First-principles data

Cr3NiIr4 [#139] / r2SCAN with spin–orbit coupling / nickel orbital moment m_orb for S ∥ c: 0.043 Bohr magnetons / Ni orbital moment for magnetization along the a axis: 0.034 Bohr magnetons
Pt2RhAl [P4/mmm] / HSE12 / lowest zone-centre optic mode frequency (negative when imaginary): 99.62 1/cm
C36H16F10O2 [#2] / r2SCAN+rVV10 / theoretical min. direct gap: 1.87 eV
KF3 [#19] / r2SCAN shifted to the HSE06 gap / static index of refraction (electronic only): 1.75 / ion-clamped dielectric constant: 3.05 / index of refraction at 589 nm: 1.83 / birefringence Δn at long wavelengths: 0.557 / 589 nm birefringence: 0.660 / Abbe number: 11